When Tl₂AgCuSe₄ (I4̄, tetragonal) is calculated with r²SCAN+rVV10, the selenium electric field gradient (Vzz) is -18.5 ×10²¹ V/m² and the Se-site field-gradient asymmetry parameter is 0.61.
We ran r2SCAN on Y2Au3Zn6 (P-62m) and found that its ΔEf is -0.5 eV/atom.